Calculated properties

1. rhombohedral barium titanate, conduction electrons: HSE06 + spin-orbit coupling thermopower at 900 K for a doping level of 1e+18 cm⁻³ -807 uV/K, thermopower at 900 K for a doping level of 1e+19 cm⁻³ -609 uV/K, thermopower at 900 K for a doping level of 1e+20 cm⁻³ -412 uV/K, thermopower at 900 K for a doping level of 1e+21 cm⁻³ -221 uV/K
2. In2O(PO4) (P-1), electrons: r2SCAN + spin-orbit coupling thermopower at 900 K for a doping level of 1e+18 cm⁻³ -634 uV/K, thermopower at 900 K for a doping level of 1e+19 cm⁻³ -436 uV/K, thermopower at 900 K for a doping level of 1e+20 cm⁻³ -244 uV/K, thermopower at 900 K for a doping level of 1e+21 cm⁻³ -82 uV/K
3. Rh2TeO6 (P42/mnm, No. 136), hole-type charge carriers: HSE06 + spin-orbit coupling thermopower at 900 K for a doping level of 1e+18 cm⁻³ 775 uV/K, thermopower at 900 K for a doping level of 1e+19 cm⁻³ 629 uV/K, thermopower at 900 K for a doping level of 1e+20 cm⁻³ 431 uV/K, thermopower at 900 K for a doping level of 1e+21 cm⁻³ 234 uV/K
4. barytocalcite Ba0.5Ca0.5CO3, conduction electrons: HSE06 + spin-orbit coupling thermopower at 900 K for a doping level of 1e+18 cm⁻³ -752 uV/K, thermopower at 900 K for a doping level of 1e+19 cm⁻³ -553 uV/K, thermopower at 900 K for a doping level of 1e+20 cm⁻³ -356 uV/K, thermopower at 900 K for a doping level of 1e+21 cm⁻³ -163 uV/K
5. Cu2MoSe4 (I-42m, No. 121), conduction electrons: r2SCAN + spin-orbit coupling (remark: The undoped crystal's own electrons and holes change the coefficient by 10 μV/K or more up to 10¹⁹ per cm³ at 900 K, and the second set's often at heavier doping and lower temperature too. Those values hang on the gap, and on giving electrons and holes the same relaxation time. r2SCAN usually makes a gap too narrow. HSE06 gives these bands a gap of 1.51 eV) thermopower at 900 K for a doping level of 1e+18 cm⁻³ -48 uV/K, thermopower at 900 K for a doping level of 1e+19 cm⁻³ -559 uV/K, thermopower at 900 K for a doping level of 1e+20 cm⁻³ -393 uV/K, thermopower at 900 K for a doping level of 1e+21 cm⁻³ -202 uV/K
6. zirconium thallium carbide MAX phase, conduction electrons: r2SCAN + spin-orbit coupling (remark: The undoped crystal's own electrons and holes change the coefficient by 10 μV/K or more up to 10²¹ per cm³ at 300 K, up to 10²¹ at 600 K and up to 10²¹ at 900 K, and the second set's often at heavier doping and lower temperature too. Those values, of which some even have their sign reversed, hang on the overlap, and on giving electrons and holes the same relaxation time. r2SCAN can close a real gap. HSE06 gives these bands no gap) thermopower at 900 K for a doping level of 1e+18 cm⁻³ 20 uV/K, thermopower at 900 K for a doping level of 1e+19 cm⁻³ 20 uV/K, thermopower at 900 K for a doping level of 1e+20 cm⁻³ 20 uV/K, thermopower at 900 K for a doping level of 1e+21 cm⁻³ 19 uV/K
7. BaCa2Ti2H14 (I4/mmm), holes: r2SCAN + spin-orbit coupling thermopower at 900 K for a doping level of 1e+18 cm⁻³ 699 uV/K, thermopower at 900 K for a doping level of 1e+19 cm⁻³ 501 uV/K, thermopower at 900 K for a doping level of 1e+20 cm⁻³ 302 uV/K, thermopower at 900 K for a doping level of 1e+21 cm⁻³ 110 uV/K
8. AlNb3(PO4)6 (R3), electrons: r2SCAN + spin-orbit coupling (remark: The electrons are so heavy that they may hop rather than move in bands, which the calculation assumes) thermopower at 900 K for a doping level of 1e+18 cm⁻³ -803 uV/K, thermopower at 900 K for a doping level of 1e+19 cm⁻³ -605 uV/K, thermopower at 900 K for a doping level of 1e+20 cm⁻³ -406 uV/K, thermopower at 900 K for a doping level of 1e+21 cm⁻³ -208 uV/K
9. barium calcium tungstate (C2/m, No. 12), conduction electrons: HSE06 + spin-orbit coupling thermopower at 900 K for a doping level of 1e+18 cm⁻³ -742 uV/K, thermopower at 900 K for a doping level of 1e+19 cm⁻³ -544 uV/K, thermopower at 900 K for a doping level of 1e+20 cm⁻³ -347 uV/K, thermopower at 900 K for a doping level of 1e+21 cm⁻³ -162 uV/K
10. ordered CdTe0.25Se0.25S0.5 (I-42m, No. 121), hole-type charge carriers: r2SCAN + spin-orbit coupling (remark: The undoped crystal's own electrons and holes change the coefficient by 10 μV/K or more up to 10¹⁸ per cm³ at 900 K, and the second set's often at heavier doping and lower temperature too. Those values hang on the gap, and on giving electrons and holes the same relaxation time. r2SCAN usually makes a gap too narrow. HSE06 gives these bands a gap of 1.44 eV) thermopower at 900 K for a doping level of 1e+18 cm⁻³ 667 uV/K, thermopower at 900 K for a doping level of 1e+19 cm⁻³ 493 uV/K, thermopower at 900 K for a doping level of 1e+20 cm⁻³ 303 uV/K, thermopower at 900 K for a doping level of 1e+21 cm⁻³ 145 uV/K
11. SrAg2Ge2 (I4/mmm), electrons: r2SCAN + spin-orbit coupling (remark: The undoped crystal's own electrons and holes change the coefficient by 10 μV/K or more up to 10²¹ per cm³ at 300 K, up to 10²¹ at 600 K and up to 10²¹ at 900 K, and the second set's often at heavier doping and lower temperature too. Those values, of which some even have their sign reversed, hang on the overlap, and on giving electrons and holes the same relaxation time. r2SCAN can close a real gap) thermopower at 900 K for a doping level of 1e+18 cm⁻³ 5 uV/K, thermopower at 900 K for a doping level of 1e+19 cm⁻³ 5 uV/K, thermopower at 900 K for a doping level of 1e+20 cm⁻³ 5 uV/K, thermopower at 900 K for a doping level of 1e+21 cm⁻³ 5 uV/K
12. zinc gallate (Imma, No. 74), conduction electrons: r2SCAN + spin-orbit coupling thermopower at 900 K for a doping level of 1e+18 cm⁻³ -462 uV/K, thermopower at 900 K for a doping level of 1e+19 cm⁻³ -268 uV/K, thermopower at 900 K for a doping level of 1e+20 cm⁻³ -104 uV/K
13. vacancy-ordered double perovskite cesium tellurium iodide, hole-type charge carriers: HSE06 + spin-orbit coupling thermopower at 900 K for a doping level of 1e+18 cm⁻³ 744 uV/K, thermopower at 900 K for a doping level of 1e+19 cm⁻³ 547 uV/K, thermopower at 900 K for a doping level of 1e+20 cm⁻³ 349 uV/K, thermopower at 900 K for a doping level of 1e+21 cm⁻³ 148 uV/K
14. Ag2HgSiTeSe3 (Cm), electrons: r2SCAN + spin-orbit coupling (remark: The undoped crystal's own electrons and holes change the coefficient by 10 μV/K or more up to 10¹⁸ per cm³ at 600 K and up to 10¹⁹ at 900 K, and the second set's often at heavier doping and lower temperature too. Those values hang on the gap, and on giving electrons and holes the same relaxation time. r2SCAN usually makes a gap too narrow. HSE06 gives these bands a gap of 0.81 eV) thermopower at 900 K for a doping level of 1e+18 cm⁻³ -142 uV/K, thermopower at 900 K for a doping level of 1e+19 cm⁻³ -182 uV/K, thermopower at 900 K for a doping level of 1e+20 cm⁻³ -134 uV/K
15. ordered CuIn0.5Al0.5Se1.5S0.5 (P1, No. 1), hole-type charge carriers: HSE06 + spin-orbit coupling thermopower at 900 K for a doping level of 1e+18 cm⁻³ 740 uV/K, thermopower at 900 K for a doping level of 1e+19 cm⁻³ 542 uV/K, thermopower at 900 K for a doping level of 1e+20 cm⁻³ 347 uV/K, thermopower at 900 K for a doping level of 1e+21 cm⁻³ 169 uV/K
16. K2PdSe2 (Immm, No. 71), conduction electrons: HSE06 + spin-orbit coupling thermopower at 900 K for a doping level of 1e+18 cm⁻³ -706 uV/K, thermopower at 900 K for a doping level of 1e+19 cm⁻³ -508 uV/K, thermopower at 900 K for a doping level of 1e+20 cm⁻³ -310 uV/K, thermopower at 900 K for a doping level of 1e+21 cm⁻³ -118 uV/K